[r2SCAN] MgCu2O3 (Pmmn): √⟨u²⟩ per Cartesian component for Cu at 298 K = 0.076 angstrom, √⟨u²⟩ per Cartesian component for Mg at 298 K = 0.075 angstrom, √⟨u²⟩ per Cartesian component for O at 298 K = 0.077 angstrom
[r²SCAN+rVV10 with HSE06 band edges] CaFI on GeH (remark: this method failed a lab check: barrier for holes): valence-band offset (bottom layer minus the top layer) = 1.89 eV
[r2SCAN] PbIrBa (P4/nmm): reflectance R at λ = 589 nm = 52.27 %, RI at 589 nm = 2.609, optical constant k at λ = 589 nm = 2.973, RI at 193 nm = 1.277, optical constant k at λ = 193 nm = 2.051
[HSE06] Li5H4F (R-3m): lowest ω_opt(Γ) (< 0 if imaginary) = 139.3 cm⁻¹
[r²SCAN+U] Ag2NiF4 (Pbam): bandwidth of the spin-wave dispersion = 2.7 meV, magnon velocity (minimum) = 0.17 km/s
[r²SCAN+rVV10] Sc4SbS3 (P6_3/mmc): V/N = 19.2 Å3/atom
[r2SCAN] Ta7Ni (Im-3m): Hill-averaged Poisson ratio = 0.383, aggregate compressional wave velocity VP = 4.107 km/s, transverse sound velocity vt of the polycrystalline aggregate = 1.789 km/s, elastic-constant Debye temperature TD = 233.6 K
[r²SCAN+rVV10] RuZrH3(211) surface (Pm-3m) (remark: perhaps lowered by a distortion): γ_surf = 0.33 J/m2